Ti-Pd-Zn compound TiPd4Zn3 (space group Pmma) | r²SCAN | average Bader volume of Ti: 9.6 Å³ | average Bader volume of Pd: 17.5 Å³ | average Bader volume of Zn: 11.7 Å³